compound & theory & work of adhesion W$_{adh}$ for rigid separation [J m⁻²] & equilibrium interlayer distance d$_{eq}$ [Å] & contact work function [eV] & ΔE$_{vac}$ on adding the sheet [eV] \\
\hline
AuIn$_2$(111)/ML Bi$_2$Te$_3$ contact & r2SCAN+rVV10 & 0.475 & 2.72 & 4.20 & 0.128 \\
Au(111)/ML GeS contact & r2SCAN+rVV10 & 0.829 & 2.63 & 5.31 & -0.704 \\
TaSe$_2$/ML WSSe (S side down) contact & r2SCAN+rVV10 & 0.297 & 3.361 & 5.588 & -0.878 \\
Ru(0001)/ML MoSSe (S side down) contact & r2SCAN+rVV10 & 1.680 & 2.238 & 5.153 & -0.856 \\